DFT results

We ran r2SCAN on CoRhZnZr (F-43m) and found that its occupation n_4d per Zr atom is 3.2, its mean energy of the filled zirconium 4d states measured from the Fermi level is -2.61 eV, its occupation n_3d per Co atom is 7.9, its mean energy of the filled cobalt 3d states measured from the Fermi level is -1.73 eV, its occupation n_4d per Rh atom is 8.4 and its mean energy of the filled rhodium 4d states measured from the Fermi level is -2.78 eV.
We ran r2SCAN+rVV10 on CdHg₂SeTe₂ (Cmc2₁) and found that its occupation n_5p per Te atom is 4.9, its mean energy of the filled tellurium 5p states measured from the Fermi level is -2.26 eV, its occupation n_4p per Se atom is 5.1 and its mean energy of the filled selenium 4p states measured from the Fermi level is -2.63 eV.
We ran r2SCAN on BiCeH₂Ni (P6₃/mmc) and found that its occupation n_6s per Bi atom is 1.6, its mean energy of the filled bismuth 6s states measured from the Fermi level is -11.73 eV, its occupation n_6p per Bi atom is 3.5, its mean energy of the filled bismuth 6p states measured from the Fermi level is -3.22 eV, its occupation n_1s per H atom is 1.2 and its mean energy of the filled hydrogen 1s states measured from the Fermi level is -5.63 eV.
When CdCl₈Cs₃K₃ (R-3m) is calculated with r2SCAN+rVV10, the occupation n_5p per Cs atom is 6.0, the occupied Cs 5p band centre relative to the VBM is -6.07 eV, the occupation n_3p per K atom is 6.0, the occupied K 3p band centre relative to the VBM is -10.98 eV, the occupation n_4d per Cd atom is 10 and the occupied Cd 4d band centre relative to the VBM is -5.96 eV.